TaPd6Sb in P4/mmm | TM | energy of formation -0.5 eV per atom
SnGeO4 in P2/c | DFT (r2SCAN) | energy of formation -1.8 eV per atom
orthorhombic perovskite ScVO3 | r2SCANh | energy of formation -3.3 eV per atom
Cr3Si-type Mo3Si | WC (remark: doubtful: it includes the strain energy of another functional's geometry) | energy of formation -0.4 eV per atom [experiment: formation enthalpy -116.4 kJ/mol (cubic)]
Y6IrSi2 in P-62m | DFT (r2SCAN) | energy of formation -0.7 eV per atom
Ni4SeTe3 in R3m | hybrid DFT (HSE06) | energy of formation -0.1 eV per atom
Cs2U2SnTe6 in C2/m | r2SCAN+rVV10 | energy of formation -1.0 eV per atom
Cs4GeSe4 in P-43n | r2SCAN+rVV10 | energy of formation -1.2 eV per atom
BaHfN2 in P4/nmm | DFT (r2SCAN) | energy of formation -1.6 eV per atom
GdIr3Pt2 in P6/mmm | MACE-MPA-0 (machine-learned potential) | energy of formation -0.5 eV per atom
Rb2AsI5 in I4mm | DFT-PBEsol | energy of formation -1.0 eV per atom
Ag4SBr2 in P21/m | r2SCAN+rVV10 | energy of formation -0.2 eV per atom
Ti2Fe2Ir2AlGa in P-4m2 | hybrid DFT (HSE06) | energy of formation -0.7 eV per atom
Zr5NiPb3 in P63/mcm | DFT (r2SCAN) | energy of formation -0.4 eV per atom
SrRhSi in P4/nmm | r2SCAN+rVV10 | energy of formation -0.8 eV per atom
CeAg3Te3 in R-3 | r2SCAN+rVV10 | energy of formation -0.7 eV per atom
MgSnZnSe3 in P3m1 | DFT-PBEsol | energy of formation -0.7 eV per atom
Mg2Pd6Ag in P42/mnm | DFT (r2SCAN) | energy of formation -0.4 eV per atom
CaRhZn2 in Cmcm | DFT (r2SCAN) | energy of formation -0.4 eV per atom
Y4NiTeSe2 in P2/m | r2SCAN+rVV10 | energy of formation -1.5 eV per atom
BaLa2Ag in P4mm | DFT (r2SCAN) | energy of formation -0.1 eV per atom
(MoxW1−x)2B (x = 0.75) in I4/mcm, substitutionally disordered alloy | DFT (r2SCAN) (remark: The cell didn't keep the structure that is given, since the atoms of one kind of site moved 0.18 Å together, so its values are those of a distorted form) | energy of formation -0.3 eV per atom
Tl2Mg(CO3)2 in R-3 | r2SCAN+rVV10 | energy of formation -1.7 eV per atom
Cu2FeV3(PO4)6 in P1 | r2SCAN+U | energy of formation -2.3 eV per atom